[DFT-PBEsol] titanium monosulphide [R-3m, no. 166]: conventional cell volume (hexagonal axes) = 263.6 Å³, number of atoms in the cell = 18
[PBE+D3(BJ)] WAsBr [P-6m2, no. 187]: conventional cell volume (12 atoms) = 234.4 Å³
[DFT-r2SCAN] ZrNbTi2Si4 [Pmm2]: conventional cell volume = 127.8 Å³, number of formula units Z = 1, volume per atom = 15.97 Å³
[SevenNet-l3i5 (machine-learned potential)] CoIr2Si6 [P-3m1]: conventional cell volume = 131.0 Å³, number of formula units Z = 1, volume per atom = 14.56 Å³
[r2SCAN+rVV10] Fr2NbBr5Cl [I4mm, no. 107]: conventional cell volume = 624.6 Å³, number of formula units Z = 2, volume per atom = 34.70 Å³
[DFT-PBEsol] LaRh2Sn2 [P4/nmm, no. 129]: conventional cell volume = 213.2 Å³, number of atoms in the cell = 10, volume per atom = 21.32 Å³
[vdW-DF-cx] Pt3Au [Pm-3m, no. 221]: conventional cell volume = 62.87 Å³, number of formula units Z = 1
[DFT-PBEsol] Ca3Ag3AsP2 [P-62m, no. 189]: conventional cell volume = 353.1 Å³, number of formula units Z = 2
[DFT-PBEsol] W4GaGe [P4/mmm, no. 123]: conventional cell volume = 91.12 Å³, number of atoms in the cell = 6
[DFT-r2SCAN] Ti4Ni5Sb4 [P-43m, no. 215]: conventional cell volume = 211.8 Å³, number of atoms in the cell = 13
[GFN1-xTB (tight binding)] silver monochloride [P63mc, no. 186]: conventional cell volume (Z = 2) = 110.7 Å³, volume per atom = 27.69 Å³
[DFT-PBEsol] anti-PbCl2-type dirubidium telluride: conventional cell volume = 536.3 Å³, number of formula units Z = 4
[r2SCAN+rVV10] NaSrZn2GaSi [Fmmm, no. 69]: conventional cell volume (48 atoms) = 1121 Å³, volume per atom = 23.35 Å³
[SevenNet-l3i5 (machine-learned potential)] Sc2Pb [P63/mmc, no. 194]: conventional cell volume (6 atoms) = 145.3 Å³
[WC] bcc elemental iron [Im-3m, no. 229]: conventional cell volume = 21.87 Å³, number of atoms in the cell = 2
[DFT-HSE06] TiMoCo4Ag2 [P-4m2]: conventional cell volume (Z = 1) = 102.4 Å³
[BEEF-vdW] Rb2MoWBr12 [R-3m, no. 166]: conventional cell volume (hexagonal axes) = 1760 Å³, number of formula units Z = 3
[DFT-r2SCAN] W2AlGeSi2 [Aem2]: conventional cell volume (Z = 4) = 341.0 Å³, volume per atom = 14.21 Å³
[DFT-PBEsol] tungsten monoboride [Cmcm, no. 63]: conventional cell volume (16 atoms) = 165.8 Å³
[SCAN+rVV10] TiRhCu2 [I4/mmm, no. 139]: conventional cell volume = 102.0 Å³, number of atoms in the cell = 8
[MACE-MPA-0 (machine-learned potential)] ZrTaV10 [C2/m, no. 12]: conventional cell volume = 351.0 Å³, number of formula units Z = 2
[DFT-r2SCAN] Sn3Zn3Se5Te [P3m1, no. 156]: conventional cell volume (Z = 1) = 368.9 Å³
[DFT-r2SCAN] Co6NiPd [Pm, no. 6]: conventional cell volume (8 atoms) = 90.21 Å³
[optB88-vdW] Sr3YO [Pm-3m, no. 221]: conventional cell volume (Z = 1) = 155.4 Å³
[DFT (LDA)] YRhNiB2C [I-4m2, no. 119]: conventional cell volume (12 atoms) = 132.6 Å³
[MS1] Cs4AgAuPAs [Cm]: conventional cell volume (16 atoms) = 592.9 Å³, volume per atom = 37.05 Å³
[optB88-vdW] TaWS4 [P-6m2, no. 187]: conventional cell volume (Z = 1) = 114.7 Å³
[vdW-DF2] Ca2SeTe [P4/mmm]: conventional cell volume = 125.1 Å³, number of formula units Z = 1
[r2SCAN+rVV10] CsCuIrBr6 [C2, no. 5]: conventional cell volume = 601.2 Å³, number of formula units Z = 2
[DFT-r2SCAN] Fe2PtPdGaSi [P4mm, no. 99]: conventional cell volume (6 atoms) = 81.60 Å³
[DFT-r2SCAN] MgZr3C2 [P63/mmc, no. 194]: conventional cell volume (12 atoms) = 206.3 Å³
[DFT (LDA)] Nb3Ga2 [P4/mbm]: conventional cell volume = 160.3 Å³, number of atoms in the cell = 10